Computed values

compound & symmetry & method & result \\
\hline
tantalum rhenium molybdenum phosphide (TaReMo₂P₄) & Pmm2 & PET-MAD-S 1.6 (machine-learned potential) & volume of the conventional unit cell (8 atoms) 116.8 Å³ \\
NdSF & P4/nmm & SevenNet-0 (machine-learned potential) & volume of the unit cell (Z = 2) 109.2 Å³ \\
Au1 B3 P3 & Pm & PET-OMAD-S (machine-learned potential) & unit cell volume 113.7 Å³; number of formula units Z 1 \\
intermetallic MoWAl & I4mm & DFT-PBEsol & volume of the conventional unit cell (Z = 2) 91.85 Å³ \\
Co5 Ge2 Si3 & C2/m & DFT-PBEsol & unit cell volume 221.6 Å³; number of atoms in the cell 20 \\
intermetallic Mg₈RuAg₂ & C2/m & DFT-r2SCAN & unit cell volume (Z = 2) 425.5 Å³; volume per atom 19.34 Å³ \\
dimanganese phosphide & I4/mcm & DFT-PBEsol & unit cell volume 127.7 Å³; number of formula units Z 4 \\
Ge1 N8 Si5 & Pm & DFT-PBE & volume of the unit cell 153.4 Å³; number of formula units Z 1; volume per atom 10.96 Å³ \\
P2 Pb1 Rb4 Se8 & Ibam & r2SCAN+rVV10 & conventional cell volume 1841 Å³; number of formula units Z 4 \\
Cs3NiO3 & C2/m & DFT-r2SCAN & volume of the conventional unit cell 644.0 Å³; number of formula units Z 4 \\
Gd1 I6 Sb1 & C2 & r2SCAN+rVV10 & unit-cell volume 680.0 Å³; number of formula units Z 2 \\
iridium gallium sulfide (IrGaS) & Pmn2₁ & MACE-MPA-0 (machine-learned potential) & unit cell volume 101.2 Å³; number of formula units Z 2 \\
Cs6 Nb1 Po8 Ta1 & P-43m & SCAN & conventional cell volume 816.0 Å³; number of formula units Z 1 \\
O2-type lithium cobalt dioxide & - & MACE-MPA-0 (machine-learned potential) & unit cell volume (8 atoms) 68.38 Å³; volume per atom 8.548 Å³ \\
H1 K1 O6 Os2 & C2 & r2SCAN+rVV10 & volume of the unit cell (Z = 4) 531.6 Å³ \\
Ge1 Si3 & C2/m & DFT (LDA) & unit cell volume 321.1 Å³; number of atoms in the cell 16 \\